DFT results

SrRuO<sub>3</sub>(0001) in #167, terminated by a half-occupied layer of Ru, with SrO<sub>3</sub> beneath
functional: DFT-r2SCAN
local moment on the ruthenium atoms nearest the surface: 0.50 μB

3R-AgNiO<sub>2</sub>(01-12) in #166, O-terminated, with AgNi beneath
functional: DFT-r2SCAN
local moment on the nickel atoms nearest the surface: 0.85 μB

Gd<sub>3</sub>CuO<sub>6</sub>(01-1) in #2, terminated by a half-occupied layer of CuO<sub>2</sub>, with GdO beneath
functional: DFT-r2SCAN
local moment on the gadolinium atoms nearest the surface: 6.75 μB

Sr<sub>2</sub>FeTaO<sub>6</sub>(010) in #14, terminated by a half-occupied layer of O, with a half-occupied layer of O and Sr<sub>2</sub>FeTaO<sub>2</sub> beneath
functional: r2SCAN+U
local moment on the iron atoms nearest the surface: 3.71 μB